First-principles data

crystal & space group & theory & unit cell volume (Z = 2) [Å³] \\
\hline
HgP₂ & P6₃/mmc & HSE06+D3(BJ) & 125.9 \\